Calculated properties

monoclinic Ga2ZnMg8 (C2/m) / r2SCAN / permittivity at 633 nm (ε1): -24 / permittivity at 633 nm (ε2): 35
monoclinic ordered Mg0.25Cd0.5Hg0.25S (Pm) / r2SCAN / lowest optical phonon at the zone centre (negative if imaginary): 28.76 cm⁻¹ / mean electronic relative permittivity: 5.474 / long-wavelength refractive index (mean over directions): 2.340
rhombohedral NbLa2LiO6 (R3) / r2SCAN (remark: doubtful) / volume: 13 Å³/atom
tetragonal In2AuPdSr (P4/nmm) / r2SCAN / permittivity at 633 nm (ε1): -13 / permittivity at 633 nm (ε2): 14
tetragonal Au2PdO4 (P4/ncc), temperature: 300 K / r2SCAN / frequency below which heat is carried in 100 nm grains (50%): 83 cm-1 / frequency below which heat is carried in 100 nm grains (90%): 171 cm-1
HfRh3Al2 (P4/mmm) / r2SCAN / bulk modulus: 206 GPa
Co2PtAl3 (P-3m1), (01-12) surface / r2SCAN / work function: 4.8 eV
monoclinic Co3BiRb2F12 (C2/m) / r2SCAN+U / electrons per atom (filled shells, Co 3d): 7.0 / band centre from the valence band top (filled shells, Co 3d): -3.34 eV / electrons per atom (filled shells, F 2p): 5.7 / band centre from the valence band top (filled shells, F 2p): -4.10 eV
orthorhombic TiLi4O4 (Cmcm), mobile electrons / HSE06 + SOC (remark: The electrons are so heavy that they may hop rather than move in bands, which the calculation assumes) / Seebeck coefficient at 600 K (doping 1e+18 per cm³): -799 μV/K / Seebeck coefficient at 600 K (doping 1e+19 per cm³): -601 μV/K / Seebeck coefficient at 600 K (doping 1e+20 per cm³): -402 μV/K / Seebeck coefficient at 600 K (doping 1e+21 per cm³): -204 μV/K
Ag (100) [Fm-3m]/Y2SiO5 (10-1) [C2/c] stack / r2SCAN+rVV10 / shortest distance across: 2.29 Å / interface dipole: 0.0529 eV
Cs2Na2ThO4 (C2/m) / r2SCAN / electron mass (at 16° from the normal to the ab plane): 0.45 m_e / electron mass (along b): 0.54 m_e / electron mass (at 16° from a): 0.63 m_e
hexagonal VSe (P63/mmc) / HSE06 (remark: not the ground state) / lowest optical phonon at the zone centre (negative if imaginary): 157.8 cm⁻¹
Cr2TeO6 (P42/mnm) / r2SCAN+U shifted to the HSE06 gap / refractive index at 589 nm (across c): 2.10 / refractive index at 589 nm (along c): 2.27
orthorhombic CuRhFe2 (Cmmm) / r2SCAN / absorption of a small sphere in water (400 to 700 nm): 13 μm²/μm³ / absorption of a small sphere in water (700 to 1350 nm): 4.5 μm²/μm³
tetragonal Sn2CuO3 (P4mm) / LDA / density of states within about 0.4 eV of the Fermi level: 0.324 states/eV per atom
GaSb0.622As0.378 (F-43m), randomly mixed alloy / r2SCAN+rVV10 / mean nearest neighbour distances (Ga–Sb): 2.62 Å / mean nearest neighbour distances (Ga–As): 2.48 Å
orthorhombic ordered Ga0.5Al0.5P0.625As0.375 (Pmm2) / r2SCAN / volume: 21 Å³/atom
IrGa–c-BN (001) interface / r2SCAN / interface energy: 3.95 J/m²
orthorhombic Sn2Au2Sb (Cmc21), (010) surface plane, 12.6 Å thick film / r2SCAN / density of states within about 0.2 eV of the Fermi level: 0.423 states/eV per atom
orthorhombic Ni2ErB (Pnma) / r2SCAN / shear modulus: 56 GPa / Young's modulus: 150 GPa
Zn2GeSiAs4 (I-4), (101) surface, ending in Zn over As and Ge and, on the other side, ending in As over Zn / r2SCAN / mean surface energy: 0.91 J/m² / mean tensile surface stress averaged over directions: 1.3 N/m
tetragonal K4SiS4 (P42/nmc) / r2SCAN + SOC / valence spin splitting: 0.00 meV / valence spin splitting coefficient α: 0.00 eV Å / conduction spin splitting: 0.00 meV / conduction spin splitting coefficient α: 0.00 eV Å
Ba3Ir2Si4 (C2/m) / r2SCAN / states at the Fermi level per eV per atom of its element (Ba 5d): 0.67 / states at the Fermi level per eV per atom of its element (Ir 5d): 0.65 / states at the Fermi level per eV per atom of its element (Si 3p): 0.60
wolframite-type WMgO4 / r2SCAN / electron density of states mass: 2.8 m_e / effective density of conduction states at 300 K: 1.2e+20 per cm³ / distance to the next conduction band: 0.32 eV / hole mass: 3.4 m_e / hole density of states mass: 7.3 m_e / effective density of valence states at 300 K: 4.9e+20 per cm³